DFT results

[PET-OMat-S (machine-learned potential)] tetragonal ZrCuGe (space group P4/nmm, #129): cell volume V (6 atoms) = 99.00 Å³
[MACE-MPA-0 (machine-learned potential)] hexagonal molybdenum (Mo) (space group P63/mmc, #194): unit-cell volume = 32.40 Å³, number of atoms in the cell = 2, volume per atom = 16.20 Å³
[AM05] Pt2Mo-type VNi2 (space group Immm, #71): conventional cell volume (6 atoms) = 65.31 Å³
[MS1] hexagonal La2AuSi3 (space group P-6m2, #187): volume of the conventional unit cell = 133.8 Å³, number of formula units Z = 1
[MACE-MPA-0 (machine-learned potential)] orthorhombic SrAg4 (space group Fmmm, #69): cell volume V = 485.1 Å³, number of formula units Z = 4, volume per atom = 24.25 Å³
[r²SCAN] trigonal Ru2AgCu5 (space group P3m1, #156): unit-cell volume (Z = 1) = 103.6 Å³
[r²SCAN] tetragonal LiBPbO4 (space group I-4, #82): unit-cell volume = 163.1 Å³, number of formula units Z = 2
[r2SCAN+rVV10] monoclinic Zn4In3Ga3As6Te4 (space group Pc, #7): conventional cell volume = 1051 Å³, number of atoms in the cell = 40
[r²SCAN] Ti9O4N7 (space group P-3m1): unit cell volume (Z = 1) = 204.6 Å³
[r²SCAN] monoclinic Y3Ni4In7 (space group C2/m, #12): unit cell volume (Z = 2) = 563.9 Å³
[LAK] Ba2B10O17 (space group P-1): unit cell volume = 627.6 Å³, number of atoms in the cell = 58
[r2SCAN+rVV10] monoclinic W2Mo2O11Cl2 (space group C2, #5): volume of the conventional unit cell (Z = 2) = 527.7 Å³
[r²SCAN] trigonal Ir2Rh3Ag (space group P3m1, #156): unit-cell volume = 87.67 Å³, number of atoms in the cell = 6, volume per atom = 14.61 Å³
[rev-vdW-DF2] alpha-MgCl2 (space group R-3m): conventional cell volume (hexagonal axes) = 199.3 Å³, number of atoms in the cell = 9
[HSE06] Ag4CuAu3P4 (space group I-42m): unit cell volume = 421.2 Å³, number of atoms in the cell = 24
[r²SCAN] tetragonal Eu2CuO4 (space group I4/mmm, #139): cell volume = 180.2 Å³, number of formula units Z = 2
[r²SCAN] K2ZrGe2O6 (space group C2/m): cell volume V (22 atoms) = 333.5 Å³
[MACE-MPA-0 (machine-learned potential)] orthorhombic Nb2TaVGe2 (space group Immm, #71): cell volume = 196.3 Å³, number of atoms in the cell = 12
[r²SCAN] orthorhombic V3W5Cu2 (space group Pbcm, #57): unit cell volume (Z = 8) = 1138 Å³
[PBE] trigonal lithium hexafluorozirconate: unit cell volume = 104.2 Å³, number of formula units Z = 1
[PET-OMat-S (machine-learned potential)] La2CdO2 (space group Fmmm): volume of the unit cell = 461.4 Å³, number of formula units Z = 4
[r²SCAN] tetragonal TmCuAs2 (space group I4/mmm, #139): unit-cell volume = 289.8 Å³, number of formula units Z = 4
[r²SCAN] LaSi2P6 (space group Cmc21): volume of the unit cell = 3027 Å³, number of atoms in the cell = 144
[SOGGA] hexagonal Hf6NiGa2 (space group P-62m, #189): unit cell volume (Z = 1) = 166.7 Å³, volume per atom = 18.53 Å³